First-principles data

Q: What does PBEsol give for Os4Cd3Si3 (osmium cadmium silicide) in No. 12?
A: The conventional cell volume is 298.2 Å³, the number of atoms in the cell is 20 and the volume per atom is 14.91 Å³.

Task: estimate the MACE-MPA-0 (machine-learned potential) result for TaTi2SiC4 in P3m1.
Answer: cell volume V 101.9 Å³, number of formula units Z 1 and volume per atom 12.74 Å³

Q: What does r2SCAN give for the Cu-Zn-Ga compound Cu4Zn3Ga2 in No. 166?
A: The unit cell volume (hexagonal axes, 27 atoms) is 367.7 Å³.

Q: What does r2SCAN give for the Sc-Pd-Al compound ScPd5Al2 in No. 139?
A: The cell volume is 238.9 Å³ and the number of atoms in the cell is 16.

Q: What does PET-OMAD-S (machine-learned potential) give for NbTe4 (niobium telluride) in No. 124?
A: The unit cell volume (10 atoms) is 287.1 Å³.

Task: estimate the HSE06 result for the Ag-Au-In compound Ag2Au4In in No. 8.
Answer: unit-cell volume 253.0 Å³ and number of formula units Z 2

Task: estimate the r2SCAN result for PtGe2 (platinum germanide) in No. 225.
Answer: unit-cell volume 217.9 Å³ and number of formula units Z 4

Task: estimate the PET-MAD-S 1.6 (machine-learned potential) result for MgY2Ag in P4/mmm.
Answer: volume of the conventional unit cell (Z = 1) 103.0 Å³

Task: estimate the rigid-ion Morse (force field) result for monoclinic ZrO2.
Answer: unit-cell volume 141.6 Å³ and number of formula units Z 4

Q: What does r2SCAN give for Hf6O (hafnium oxide) in No. 148?
A: The conventional cell volume (hexagonal axes, 21 atoms) is 407.8 Å³ and the volume per atom is 19.42 Å³.

Task: estimate the HSE06 result for RhSn2 in I4/mcm.
Answer: unit cell volume (Z = 4) 233.6 Å³ and volume per atom 19.47 Å³

Q: What does r2SCAN give for the Co-Fe-Pt-Ni compound Co4Fe2PtNi3 in No. 99?
A: The conventional cell volume (10 atoms) is 115.3 Å³.

Task: estimate the r2SCAN result for VS (vanadium sulfide) in No. 186.
Answer: conventional cell volume (4 atoms) 82.15 Å³

Task: estimate the r2SCAN+U result for MgVMoO4 (magnesium vanadium molybdenum oxide) in No. 20.
Answer: conventional cell volume 636.7 Å³ and number of atoms in the cell 56

Q: What does r2SCAN give for Gd3Os4Ge13 (gadolinium osmium germanide) in No. 223?
A: The unit cell volume (40 atoms) is 742.4 Å³.

Task: estimate the r2SCAN result for the La-Rh-Sn compound La2RhSn6 in No. 38.
Answer: unit cell volume 493.4 Å³ and number of atoms in the cell 18

Q: What does r2SCAN give for InAl2AsP2 in No. 156?
A: The conventional cell volume (6 atoms) is 137.9 Å³.

Q: What does PET-OMat-S (machine-learned potential) give for TiNb2Si5Ge in No. 5?
A: The unit cell volume is 268.0 Å³, the number of atoms in the cell is 18 and the volume per atom is 14.89 Å³.

Q: What does LDA give for SnGe3Si12 in R3m?
A: The unit cell volume (hexagonal axes) is 992.5 Å³ and the number of formula units Z is 3.

Task: estimate the SCAN result for Sc3GeO in No. 221.
Answer: cell volume V (5 atoms) 80.80 Å³ and volume per atom 16.16 Å³

Q: What does r2SCAN give for Ti6AlSi (titanium aluminum silicide) in No. 187?
A: The volume of the unit cell is 127.9 Å³, the number of formula units Z is 1 and the volume per atom is 15.99 Å³.

Task: estimate the r2SCAN result for the Ca-Pt compound CaPt in No. 198.
Answer: conventional cell volume 174.6 Å³, number of formula units Z 4 and volume per atom 21.83 Å³

Task: estimate the PET-OMat-S (machine-learned potential) result for TiSi (titanium silicide) in No. 65.
Answer: conventional cell volume 58.46 Å³ and number of formula units Z 2

Q: What does WC give for LaO in Fm-3m?
A: The unit cell volume is 132.9 Å³ and the number of atoms in the cell is 8.

Q: What does GFN1-xTB (tight binding) give for ScGa6AlN8 in P-42m?
A: The cell volume V is 198.5 Å³ and the number of formula units Z is 1.

Task: estimate the TM result for SrMgAg2Si2 (strontium magnesium silver silicide) in No. 164.
Answer: unit cell volume 121.0 Å³, number of atoms in the cell 6 and volume per atom 20.17 Å³

Task: estimate the r2SCAN result for K4ZnSb2 in R-3m.
Answer: volume of the conventional unit cell (hexagonal axes) 899.0 Å³ and number of formula units Z 3

Q: What does r2SCAN give for SrAg3Sb2 in P-3m1?
A: The unit cell volume is 148.3 Å³ and the number of atoms in the cell is 6.

Task: estimate the r2SCAN+U result for AgCoF6 (silver cobalt fluoride) in No. 2.
Answer: conventional cell volume 104.9 Å³ and number of formula units Z 1

Task: estimate the r2SCAN+U result for KCu2H3P2O8F2 in No. 12.
Answer: cell volume V 396.7 Å³ and number of atoms in the cell 36

Task: estimate the SevenNet-l3i5 (machine-learned potential) result for La2O2Te in No. 164.
Answer: volume of the conventional unit cell 114.2 Å³ and number of atoms in the cell 5

Task: estimate the r2SCAN+rVV10 result for InO (indium oxide) in No. 139.
Answer: unit cell volume (8 atoms) 144.2 Å³